formula & symmetry & method & average LO phonon energy [meV] \\
\hline
lanthanum oxybromide (LaOBr) & P4/nmm, No. 129 & r2SCAN meta-GGA & 40 \\
RhSbO$_{4}$ & I4$_{1}$md, No. 109 & r2SCAN meta-GGA & 54 \\
AgScHfS$_{4}$ & Imma, No. 74 & r2SCAN meta-GGA & 35 \\
SrAgScSe$_{3}$ & P2$_{1}$/m, No. 11 & r2SCAN meta-GGA & 27 \\
BaLa$_{2}$Ti$_{3}$O$_{10}$ & Cmcm, No. 63 & r2SCAN meta-GGA & 69 \\
Sr$_{2}$AlGeP & P2$_{1}$/m, No. 11 & r2SCAN+rVV10 and r2SCAN & 24 \\
monoclinic strontium zinc tungstate & - & r2SCAN meta-GGA & 67 \\
LaYTe$_{3}$ & Cmcm, No. 63 & r2SCAN+rVV10 and r2SCAN & 20 \\
CaB2C6 & Fmm2 & r2SCAN meta-GGA & 40 \\
Tl$_{3}$AsS$_{3}$ & R3m, No. 160 & r2SCAN+rVV10 and r2SCAN & 19 \\
LiSrB$_{3}$S$_{6}$ & Cc, No. 9 & r2SCAN meta-GGA & 30 \\
Ba$_{2}$AgO$_{2}$F & R$\bar{3}$m, No. 166 & r2SCAN meta-GGA & 36 \\